DFT results

Calculations on SrGe2 in P-3m1 with r2SCAN+D4 yield a conventional cell volume (3 atoms) of 75.33 Å³.

Calculations on trigonal RuIr₃Ni₂ in No. 156 with RPBE yield a unit cell volume (Z = 1) of 81.69 Å³.

Calculations on rhombohedral InGa₃P₂As₂ in No. 160 with r2SCAN yield a conventional cell volume (hexagonal axes) of 547.8 Å³ and a number of formula units Z of 3.

Calculations on tetragonal NiPtAg₂Cu₄ in No. 123 with EAM (force field) yield a unit cell volume (16 atoms) of 217.2 Å³ and a volume per atom of 13.57 Å³.

Calculations on monoclinic Ir₃Se₅I in No. 8 with r2SCAN+D4 yield a unit cell volume of 370.4 Å³ and a number of atoms in the cell of 18.

With r2SCAN+rVV10, we obtain for HfZrS2Se2 in Pm a conventional cell volume (6 atoms) of 143.9 Å³.

With PBEsol, we obtain for rhombohedral KAlSbH in No. 160 a unit-cell volume (hexagonal axes, 12 atoms) of 305.7 Å³.

Calculations on tetragonal Y₃ZnAl₂ in No. 123 with PBEsol yield a unit cell volume (Z = 1) of 134.4 Å³.

With r2SCAN, we obtain for tetragonal FePd₅P in No. 123 a unit cell volume (7 atoms) of 102.7 Å³.

Calculations on monoclinic Tl₂UPu₂Se₆ in No. 12 with r2SCAN+rVV10 yield a unit cell volume (22 atoms) of 703.1 Å³.

With HSE06, we obtain for monoclinic LaMoO₄ in No. 15 a conventional cell volume (Z = 4) of 327.8 Å³.

Calculations on trigonal CuAl₂SnO₆ in No. 164 with PBE+D3(BJ) yield a unit-cell volume of 110.6 Å³ and a number of formula units Z of 1.

Calculations on hexagonal Al₄GeC₄ in No. 186 with r2SCAN yield a cell volume of 208.4 Å³ and a number of atoms in the cell of 18.

Calculations on SnTa2O6 in C2/c with r2SCAN+rVV10 yield a unit-cell volume (Z = 4) of 460.8 Å³ and a volume per atom of 12.80 Å³.

With r2SCAN, we obtain for Y2TiWO8 in C2 a unit cell volume of 287.3 Å³ and a number of formula units Z of 2.

With r2SCAN+rVV10, we obtain for NaAgSn2Te4 in R-3m a cell volume V (hexagonal axes, Z = 3) of 690.5 Å³.